Simulation summary

Within PET-MAD-S 1.6 (machine-learned potential), ordered Al0.5In0.5B2N3 (Cm, #8) is found to have a conventional cell volume (24 atoms) of 235.7 Å³ and a volume per atom of 9.822 Å³.
Within DFT (r2SCAN), ordered CuGaTe0.5S1.5 (C2, #5) is found to have a cell volume V of 329.0 Å³ and a number of atoms in the cell of 16.
AuSb3 (I4/mmm, #139) was studied in DFT (PBEsol), where its cell volume V (Z = 2) equals 192.4 Å³.
InMgDy (P-62m, #189) was studied in DFT (r2SCAN), where its volume of the unit cell (9 atoms) equals 226.4 Å³ and its volume per atom equals 25.16 Å³.
AlCd2NaSe3S (Cm, #8) was studied in DFT (r2SCAN), where its volume of the unit cell equals 426.3 Å³ and its number of formula units Z equals 2.
Sc2AsSe (R-3m) was studied in hybrid DFT (HSE06), where its volume of the conventional unit cell (hexagonal axes) equals 244.0 Å³ and its number of formula units Z equals 3.
ordered SnS1.5Se0.5 (P2_1/m, #11) was studied in PBE+D3(BJ), where its unit cell volume (12 atoms) equals 278.5 Å³ and its volume per atom equals 23.21 Å³.
Zr8N5 (P-4m2) was studied in DFT (r2SCAN), where its unit cell volume equals 194.6 Å³, its number of atoms in the cell equals 13 and its volume per atom equals 14.97 Å³.
SiGe (I-4m2, #119) was studied in Tersoff (force field), where its cell volume equals 255.3 Å³, its number of formula units Z equals 6 and its volume per atom equals 21.28 Å³.
ScLu3N2O3 (Cm, #8) was studied in DFT (r2SCAN), where its cell volume V equals 253.0 Å³ and its number of atoms in the cell equals 18.
Within PET-OMAD-S (machine-learned potential), barium selenide (P6_3/mmc, #194) is found to have a conventional cell volume (4 atoms) of 139.6 Å³.
NbHfSc2Ge2 (P-4m2, #115) was studied in LAK, where its cell volume V equals 122.5 Å³ and its number of formula units Z equals 1.
Within DFT (r2SCAN), CoRhPt (I4mm) is found to have a cell volume (6 atoms) of 81.42 Å³ and a volume per atom of 13.57 Å³.
Within DFT-LDA, kotulskite (palladium monotelluride) (P6_3/mmc, #194) is found to have a unit cell volume of 82.55 Å³ and a number of formula units Z of 2.
Ru2LaSi (Cmcm, #63) was studied in r2SCAN+rVV10, where its unit cell volume (16 atoms) equals 301.6 Å³.
CoNi4Si10 (I4/m) was studied in DFT-LDA, where its volume of the conventional unit cell equals 374.4 Å³ and its number of formula units Z equals 2.
VNb2Ti (F-43m, #216) was studied in HSE12s, where its unit cell volume (16 atoms) equals 262.1 Å³.
FePtNi (P3m1) was studied in PET-OMat-S (machine-learned potential), where its volume of the unit cell (Z = 1) equals 39.15 Å³.
Within PET-MAD-S 1.6 (machine-learned potential), MoWCoNi2Si4 (C2) is found to have a cell volume of 502.8 Å³, a number of atoms in the cell of 36 and a volume per atom of 13.97 Å³.
Nb3Ta2ZrN6 (C2/m, #12) was studied in DFT (PBEsol), where its cell volume (24 atoms) equals 258.6 Å³.
ordered CsK0.5Rb0.5PtC2 (Cm, #8) was studied in N12, where its cell volume V equals 545.6 Å³ and its number of atoms in the cell equals 20.
Within DFT (r2SCAN), NaNb2O4 (Imm2) is found to have a unit cell volume of 180.9 Å³, a number of atoms in the cell of 14 and a volume per atom of 12.92 Å³.
Within DFT (r2SCAN), CoNaH4 (Imma, #74) is found to have a volume of the unit cell (24 atoms) of 182.2 Å³.
Within PBE+D3, trigonal Se (P3221) is found to have a volume of the conventional unit cell of 73.50 Å³, a number of atoms in the cell of 3 and a volume per atom of 24.50 Å³.
Within TM, delafossite LuAgO2 (R-3m) is found to have a volume of the conventional unit cell (hexagonal axes) of 187.8 Å³ and a number of atoms in the cell of 12.
Within PET-MAD-S 1.6 (machine-learned potential), TlRbP (C2/m, #12) is found to have a unit cell volume of 366.3 Å³ and a number of atoms in the cell of 12.
Within r2SCAN+rVV10, Pb3SnO4 (I4mm, #107) is found to have a unit cell volume of 306.8 Å³, a number of atoms in the cell of 16 and a volume per atom of 19.17 Å³.
Within DFT (PBE), InPbTe2 (R-3m, #166) is found to have a volume of the unit cell (hexagonal axes, 12 atoms) of 398.2 Å³.
Within DFT (r2SCAN), Na2K2PoSe (P4/nmm, #129) is found to have a unit cell volume of 395.3 Å³ and a number of formula units Z of 2.
Within PET-OMAD-S (machine-learned potential), LaPtIrP2 (I-4m2) (remark: doubtful: it relaxed to a cell whose proportions differ from the given one's by over 8%) is found to have a unit cell volume (10 atoms) of 166.7 Å³ and a volume per atom of 16.67 Å³.
Within PET-MAD-S 1.6 (machine-learned potential), Au3SnTa12 (Fm-3, #202) is found to have a unit cell volume of 1139 Å³ and a number of atoms in the cell of 64.
Ga7AuGd2 (P4mm, #99) was studied in PBE+U, where its volume of the unit cell (10 atoms) equals 200.6 Å³ and its volume per atom equals 20.06 Å³.